Compound & Space group & System & Method & Result \\
\hline
Nb5Si3 & I4/mcm & (111) surface & r²SCAN & WF 4.10 eV \\
RbK3Na2As2 & P3m1 & (11-20) surface, 5.3 Å film & HISS & conduction band minimum below the vacuum level 1.77 eV \\